Calculated properties

| Crystal | Space group | System | Theory | Result |
|---|---|---|---|---|
| SiSSe | Ibam | random alloy | DFT-HSE06 | energy gap E$_g$ from the VBM to the CB valley at k ≈ (0, 1, 0.17) 3.14 eV |
| W0.738Mo0.262S2 | P63/mmc | random alloy | DFT-HSE06 | band gap from the valence band maximum to the conduction band edge at K 1.61 eV |
| CuIn$_{0.75}$Al$_{0.25}$Te$_2$ | I$\bar{4}$2d | random alloy | DFT-HSE06 | E$_c$(k) − E$_{VBM}$ at zone-boundary k = (0.5, 0.5, 0) 1.61 eV |